Calculated properties

Compound; Space group; System; Theory; Remark; E_form [eV atom⁻¹]; experimental value
Al₂S₁₄SiY₆; P3; -; r2SCAN; -; -1.9; -
Au₂Ga₂Sn; P6₃/mmc; -; r2SCAN; -; -0.2; -
Np₂PdRbS₄; Cmcm; -; r2SCAN; -; -1.7; -
Ni7Cu3; C2/m; -; r2SCAN; -; 0.1; -
BC₉N₂; Cm; -; r2SCAN+U+rVV10; -; -0.1; -
Zr4Se3Te5; Pm; -; PET-MAD-S 1.6 (machine-learned potential); doubtful: it includes the strain energy of another functional's geometry; -1.3; -
yttrium orthoaluminate; Imma; -; r2SCAN; -; -3.6; YAlO3 (perovskite, Pnma): formation enthalpy -1813.4 kJ/mol (298 K)
Ce3C2N; P-3m1; -; r2SCAN; -; -0.7; -
CaGa₄V₂; I4/mmm; -; r2SCAN-L; -; -0.3; -
Ca₅In₄Zn; P4/mmm; -; r2SCAN; -; -0.5; -
GaSiZr₆; P6̄m2; -; LDA; doubtful: it includes the strain energy of another functional's geometry; -0.4; -
dinickel germanide; P1̄; -; r2SCAN; -; -0.2; Ni2Ge (Pnma): formation enthalpy -26.3 kcal/mol (298 K)
Ca₂Hf₃Sb₆Y; C2/m; -; r2SCAN; -; -0.9; -
C₇Cs₃Cu₂N₇S₇Sr; I4̄2m; -; r2SCAN; -; -0.4; -
Ga₁₂S₁₁Te; P31m; -; HSE06+D3; -; -0.7; -
Y3Mg3CuAgGa; P-6; -; r2SCAN; -; -0.4; -
CdCl₉Mn₂Rb₃; P3̄m1; -; r2SCAN+U+rVV10; -; -1.9; -
In2Pt; I4/mcm; -; WC; doubtful: it includes the strain energy of another functional's geometry; -0.4; -
PbSiO4; I41/amd; -; r2SCAN; -; -1.9; -
H₂Pd₃; R3̄c; -; r2SCAN; -; -0.1; -
Ag₃NbTa; Cmcm; -; PET-OMAD-S (machine-learned potential); -; 0.2; -
Ag₃Ca; Pmmn; -; r2SCAN; -; -0.2; -
BaGeSi; P2/m; superlattice with a 1 + 1 repeat; PBEsol; -; -0.5; -
calcium zirconium selenide; C2/m; -; r2SCAN; -; -1.8; -